First-principles data

Within r2SCAN+rVV10, K2NpPuS4 (P2/m, monoclinic) is found to have a hole mass (along b) of 0.36 m_e, a hole mass (at 5° from a) of 4.3 m_e and a hole mass (at 5° from the normal to the ab plane) of 35 m_e.
Within r2SCAN+rVV10, NaLiCeSe3 (P2_1/m, monoclinic) is found to have a hole mass (along [101]) of 0.91 m_e, a hole mass (along b) of 3.5 m_e and a hole mass (at 19° from [10−1]) of 8.5 m_e.
Within r2SCAN+rVV10, ZrSe2IBr (P-1) is found to have a hole mass (at 9° from [01−1]) of 1.1 m_e, a hole mass (at 14° from [101]) of 1.7 m_e and a hole mass (at 18° from [1−1−1]) of 7.8 m_e.
Within r2SCAN+rVV10, C10H13ClN6O3 (P-1) is found to have a hole mass (at 18° from the normal to the ac plane) of 7.3 m_e and a hole mass (at 11° from a) of 14 m_e.
Within r2SCAN+U, Ti11O18 (P1, triclinic) is found to have a hole mass (at 10° from [011]) of 7.5 m_e, a hole mass (at 7° from [01−1]) of 15 m_e and a hole mass (at 9° from the normal to the bc plane) of 41 m_e.
Within r2SCAN+rVV10, Cs3Nd2ScTe6 (C2/m) is found to have a hole mass (along a) of 0.37 m_e, a hole mass (along b) of 0.40 m_e and a hole mass (normal to the ab plane) of 2.8 m_e.
C5H6NO7V3 (P2_1, monoclinic) was studied in r2SCAN+rVV10, where its hole mass (along b) equals 23 m_e.
Within r2SCAN+U+rVV10, CsNiSbCl6 (P312) is found to have a hole mass (in the ab plane) of 20 m_e and a hole mass (along c) of 19 m_e.
KHo(SO4)2·H2O (P2_1/c, monoclinic) was studied in r²SCAN, where its hole mass (along b) equals 22 m_e, its hole mass (at 3° from [101]) equals 24 m_e and its hole mass (at 5° from [10−1]) equals 40 m_e.
Within r2SCAN+U, AgMnO2 (C2/m) is found to have a hole mass (at 6° from the normal to the bc plane) of 1.7 m_e, a hole mass (along b) of 2.3 m_e and a hole mass (at 6° from c) of 5.0 m_e.
Cs6PbBr8 (R-3, rhombohedral) was studied in r2SCAN+rVV10, where its hole mass (in the ab plane) equals 8.3 m_e.
K7NbAs4 (Pmn21) was studied in r2SCAN+rVV10, where its hole mass (along a) equals 3.2 m_e, its hole mass (along b) equals 8.2 m_e and its hole mass (along c) equals 15 m_e.
Within r2SCAN+rVV10, C19H16N2O (P-1) is found to have a hole mass (at 2° from c) of 2.4 m_e and a hole mass (at 18° from [110]) of 19 m_e.
Within r2SCAN+rVV10, SiAsSe3 (R-3, rhombohedral) is found to have a hole mass (in the ab plane) of 1.5 m_e and a hole mass (along c) of 0.34 m_e.
Within r²SCAN, Ag6Si2O7 (C2/m) is found to have a hole mass (along b) of 1.6 m_e, a hole mass (at 16° from [101]) of 1.9 m_e and a hole mass (at 5° from [10−1]) of 3.8 m_e.
Li2VBr2Cl2 (Cmmm, orthorhombic) was studied in r2SCAN+U, where its hole mass (along c) equals 4.0 m_e, its hole mass (along a) equals 31 m_e and its hole mass (along b) equals 42 m_e.